First-principles data

Formula, Functional, Remark, Result
I41/amd Zr9S2(110) grown on Fm-3m Al(110), r2SCAN+rVV10, -, work of separation W_sep 3.52 J/m2; minimum atom–atom distance between film and substrate 2.68 Å; contact potential difference -0.656 eV
P6/mmm NbAu2(10-11) grown on R-3m B(11-20), r2SCAN+rVV10, this method failed a lab check: work of separation, work of separation W_sep 2.90 J/m2
P63/mmc WS2(0001) grown on P-62m SrP(10-10), r2SCAN+rVV10, -, work of separation W_sep 0.70 J/m2; minimum atom–atom distance between film and substrate 2.97 Å; interface dipole 1.67 eV
R-3 ZnTiO3(0001) grown on P63/mmc WSe2(0001), r2SCAN+rVV10, -, work of separation W_sep 0.477 J/m2; minimum atom–atom distance between film and substrate 2.86 Å; interface dipole 0.567 eV
"C2/m TaAs2(20-1) on P-3m1 Ta2C(0001), fit 2", r2SCAN+rVV10, -, work of separation W_sep 4.22 J/m2; minimum atom–atom distance between film and substrate 2.53 Å; contact potential difference 0.154 eV
I4/mcm Fe2B(101) grown on Pnma Cr3C(001), r2SCAN+rVV10, -, work of separation W_sep 5.84 J/m2; minimum atom–atom distance between film and substrate 2.18 Å; contact potential difference -0.20 eV
Au(111) in contact with rock salt-structured ScN(001), r2SCAN+rVV10, this method failed its lab check, work of separation W_sep 1.15 J/m2; adhesion work (no more than twice the surface energy of the metal) 1.15 J/m2
Fm-3m CsF(110) grown on P63/m Ba4Ta2O9(10-10), r2SCAN+rVV10, -, work of separation W_sep 0.755 J/m2; minimum atom–atom distance between film and substrate 2.65 Å; interface dipole -0.709 eV
I-42m Cu2ZnGeS4(110) grown on P-4m2 HgCdTe2(112) [zincblende (110)], r2SCAN+rVV10, -, work of separation W_sep 0.373 J/m2; minimum atom–atom distance between film and substrate 2.52 Å; interface dipole 0.686 eV
P42/mnm TaO2(110) on Pnma ZrGe(001), r2SCAN+rVV10, -, work of separation W_sep 1.97 J/m2; minimum atom–atom distance between film and substrate 2.21 Å; contact potential difference -0.52 eV
Ag(111) in contact with Ta-terminated 211 MAX-structured Ta2AlC(0001), r2SCAN+rVV10, -, work of separation W_sep 3.30 J/m2; adhesion work (no more than twice the surface energy of the metal) 2.48 J/m2; θ_c 0 °; equilibrium interfacial distance d_0 2.44 Å
Fd-3m YIr2(111) grown on P63/mmc LiO(0001), r2SCAN+rVV10, this method failed a lab check: work of separation, work of separation W_sep 6.70 J/m2
"P63mc AlN(10-10) on I4/mmm Ca4P2O(110), fit 2", r2SCAN+rVV10, -, work of separation W_sep 1.09 J/m2; minimum atom–atom distance between film and substrate 1.87 Å; interface dipole 1.78 eV
P63/mmc RhTe(10-10) grown on I-42m V3S(110), r2SCAN+rVV10, -, work of separation W_sep 1.79 J/m2; minimum atom–atom distance between film and substrate 2.23 Å; contact potential difference 1.17 eV
"Fm-3m PbS(110) grown on Fd-3m Ge(110), coincidence cell 3", r2SCAN+rVV10, -, work of separation W_sep 1.18 J/m2; minimum atom–atom distance between film and substrate 2.36 Å; interface dipole -0.894 eV
C2/m Gd3BiO3(100) grown on I-42d CuInSe2(110), r2SCAN+rVV10, -, work of separation W_sep 1.10 J/m2; minimum atom–atom distance between film and substrate 2.65 Å; interface dipole -1.55 eV